DFT results

crystal  space group  method  result
NiP<sub>2</sub>Si  No. 46  PBEsol  cell volume (Z = 8) 531.6 Å³; volume per atom 16.61 Å³
AlGaMgO<sub>4</sub>  No. 8  r2SCAN  cell volume (28 atoms) 274.1 Å³
URuGa5  No. 123  r2SCAN  cell volume (Z = 1) 126.6 Å³
AlIn<sub>5</sub>P<sub>6</sub>  No. 162  r2SCAN  cell volume 243.2 Å³; number of formula units Z 1
CZr  No. 194  PET-OMat-S (machine-learned potential)  cell volume 52.40 Å³; number of formula units Z 2; volume per atom 13.10 Å³
C<sub>3</sub>TaVW  No. 146  r2SCAN  cell volume (hexagonal axes) 187.5 Å³; number of atoms in the cell 18; volume per atom 10.42 Å³
HgIInTe  No. 156  r²SCAN+rVV10  cell volume (Z = 1) 145.8 Å³
GaSiSrZn<sub>2</sub>  No. 107  r²SCAN+D4  cell volume 192.0 Å³; number of atoms in the cell 10
LaCrSi2  Cmcm  r2SCAN  cell volume 316.2 Å³; number of formula units Z 4; volume per atom 19.76 Å³
Nb<sub>2</sub>Pt<sub>9</sub>Rh  No. 123  r2SCAN  cell volume 185.2 Å³; number of atoms in the cell 12
C<sub>2</sub>F<sub>2</sub>SZr<sub>4</sub>  No. 160  r2SCAN  cell volume (hexagonal axes, 27 atoms) 388.5 Å³
Ag5Ga  C2/m  r²SCAN+rVV10  cell volume (Z = 2) 200.8 Å³